First-principles data

formula & space group & functional & result \\
\hline
ZrZn$_4$ & Fm$\bar{3}$m & r2SCAN meta-GGA & imaginary part of the interband dielectric function at 0.5 eV 76; imaginary part of the interband dielectric function at 0.75 eV 54; imaginary part of the interband dielectric function at 1 eV 40; imaginary part of the interband dielectric function at 1.25 eV 27; imaginary part of the interband dielectric function at 1.5 eV 23; imaginary part of the interband dielectric function at 2 eV 22 \\
RbAuTe & P63/mmc & r2SCAN+rVV10 & imaginary part of the interband dielectric function at 0.5 eV 14; imaginary part of the interband dielectric function at 0.75 eV 8.0; imaginary part of the interband dielectric function at 1 eV 5.7; imaginary part of the interband dielectric function at 1.25 eV 4.6; imaginary part of the interband dielectric function at 1.5 eV 4.0; imaginary part of the interband dielectric function at 2 eV 3.4 \\
La$_3$Au$_2$Ga$_4$ & C2/m & r2SCAN meta-GGA & imaginary part of the interband dielectric function at 0.5 eV 43; imaginary part of the interband dielectric function at 0.75 eV 29; imaginary part of the interband dielectric function at 1 eV 37; imaginary part of the interband dielectric function at 1.25 eV 34; imaginary part of the interband dielectric function at 1.5 eV 30; imaginary part of the interband dielectric function at 2 eV 22 \\
Nb$_2$IrAu & P4/mmm & r2SCAN meta-GGA & imaginary part of the interband dielectric function at 0.5 eV 60; imaginary part of the interband dielectric function at 0.75 eV 48; imaginary part of the interband dielectric function at 1 eV 47; imaginary part of the interband dielectric function at 1.25 eV 40; imaginary part of the interband dielectric function at 1.5 eV 27; imaginary part of the interband dielectric function at 2 eV 23 \\
Hf6CoP2 & P-62m & r2SCAN meta-GGA & imaginary part of the interband dielectric function at 3 eV 16; imaginary part of the interband dielectric function at 5 eV 10 \\
Sr$_2$Ir$_2$Ge & C2/c & r2SCAN meta-GGA & imaginary part of the interband dielectric function at 3 eV 13; imaginary part of the interband dielectric function at 5 eV 6.1 \\
Ba2LaAu & P4mm & r2SCAN meta-GGA & imaginary part of the interband dielectric function at 0.5 eV 34; imaginary part of the interband dielectric function at 0.75 eV 37; imaginary part of the interband dielectric function at 1 eV 36; imaginary part of the interband dielectric function at 1.25 eV 25; imaginary part of the interband dielectric function at 1.5 eV 19; imaginary part of the interband dielectric function at 2 eV 12 \\
HfTi$_2$Si$_2$ & P4/mbm & r2SCAN meta-GGA & imaginary part of the interband dielectric function at 3 eV 15; imaginary part of the interband dielectric function at 5 eV 9.7 \\
YbCo$_6$Ge$_6$ & P6/mmm & r2SCAN meta-GGA & imaginary part of the interband dielectric function at 0.5 eV 62; imaginary part of the interband dielectric function at 0.75 eV 42; imaginary part of the interband dielectric function at 1 eV 36; imaginary part of the interband dielectric function at 1.25 eV 27; imaginary part of the interband dielectric function at 1.5 eV 25; imaginary part of the interband dielectric function at 2 eV 16 \\
Ni$_4$Al & I4/m & r2SCAN meta-GGA & imaginary part of the interband dielectric function at 3 eV 9.0; imaginary part of the interband dielectric function at 5 eV 7.2 \\
RhPt$_2$Zn$_3$ & P4/mmm & r2SCAN meta-GGA & imaginary part of the interband dielectric function at 3 eV 10; imaginary part of the interband dielectric function at 5 eV 6.2 \\
ZrCoPtZn & F-43m & r2SCAN meta-GGA & imaginary part of the interband dielectric function at 3 eV 16; imaginary part of the interband dielectric function at 5 eV 10 \\
W5RhIr4 & P4/mmm & r2SCAN meta-GGA & imaginary part of the interband dielectric function at 0.5 eV 14; imaginary part of the interband dielectric function at 0.75 eV 14; imaginary part of the interband dielectric function at 1 eV 24; imaginary part of the interband dielectric function at 1.25 eV 26; imaginary part of the interband dielectric function at 1.5 eV 30; imaginary part of the interband dielectric function at 2 eV 31 \\
Ti8PdZn3 & P4/mmm & r2SCAN meta-GGA & imaginary part of the interband dielectric function at 3 eV 12; imaginary part of the interband dielectric function at 5 eV 6.3 \\
Ni$_5$Zn$_2$Si & I4/mmm & r2SCAN meta-GGA & imaginary part of the interband dielectric function at 0.5 eV 43; imaginary part of the interband dielectric function at 0.75 eV 38; imaginary part of the interband dielectric function at 1 eV 37; imaginary part of the interband dielectric function at 1.25 eV 41; imaginary part of the interband dielectric function at 1.5 eV 32; imaginary part of the interband dielectric function at 2 eV 16 \\
Ti2CrPtN & P4/mmm & r2SCAN meta-GGA & imaginary part of the interband dielectric function at 0.5 eV 32; imaginary part of the interband dielectric function at 0.75 eV 24; imaginary part of the interband dielectric function at 1 eV 30; imaginary part of the interband dielectric function at 1.25 eV 27; imaginary part of the interband dielectric function at 1.5 eV 22; imaginary part of the interband dielectric function at 2 eV 20 \\